DFT results

1. magnesium palladium arsenide (Mg2Pd8As) (P4/mmm, no. 123): r2SCAN meta-GGA conventional cell volume 171.3 Å³, number of formula units Z 1
2. cesium strontium neptunium oxide (Cs2Sr2NpO6) (C2/m, no. 12): r2SCAN meta-GGA conventional cell volume 470.6 Å³, number of atoms in the cell 22
3. cobalt triantimonide (Im-3, no. 204): r2SCAN meta-GGA conventional cell volume (32 atoms) 741.5 Å³
4. zinc azide (C2, no. 5): HSE06 hybrid DFT conventional cell volume (28 atoms) 421.4 Å³
5. calcium lead bromide (Ca2PbBr6) (P-31m, no. 162): HSE06+D3 conventional cell volume (9 atoms) 312.8 Å³, volume per atom 34.75 Å³
6. Mn-Ir-Au compound Mn2Ir3Au3 (P-4m2, no. 115): MACE-MPA-0 (machine-learned potential) conventional cell volume (8 atoms) 124.6 Å³, volume per atom 15.57 Å³
7. UNSe (R-3m, no. 166): r2SCAN meta-GGA conventional cell volume (hexagonal axes, Z = 6) 373.5 Å³, volume per atom 20.75 Å³
8. barium magnesium gallium carbide (BaMgGa2C6) (P6mm, no. 183): r2SCAN meta-GGA conventional cell volume (10 atoms) 144.6 Å³, volume per atom 14.46 Å³
9. Au-Li compound AuLi (P213, no. 198): DFT-LDA conventional cell volume 113.4 Å³, number of atoms in the cell 8
10. barium titanium zirconium oxide (Ba2TiZrO6) (Fm-3m, no. 225): rigid-ion Morse (force field) conventional cell volume (40 atoms) 548.4 Å³
11. scandium tantalum niobium oxide (Sc2TaNbO8) (C2, no. 5): SevenNet-0 (machine-learned potential) conventional cell volume 274.5 Å³, number of formula units Z 2
12. Mo-Al compound Mo5Al (Cmmm, no. 65): r²SCAN-L conventional cell volume 186.8 Å³, number of formula units Z 2
13. Hg-Li compound Hg9Li (Pmmm, no. 47): HSE06 hybrid DFT conventional cell volume (Z = 1) 246.8 Å³, volume per atom 24.68 Å³
14. BSi2Sb (I-42d, no. 122): SevenNet-0 (machine-learned potential) conventional cell volume 306.9 Å³, number of formula units Z 4, volume per atom 19.18 Å³
15. Mg-Rh-Cu-Ga compound MgRhCuGa (F-43m, no. 216): HSE06 hybrid DFT conventional cell volume (16 atoms) 224.8 Å³
16. PtMoSe4 (C2/m): GFN1-xTB (tight binding) (remark: doubtful: it relaxed to a cell whose proportions differ from the given one's by over 8%) conventional cell volume (12 atoms) 235.3 Å³, volume per atom 19.61 Å³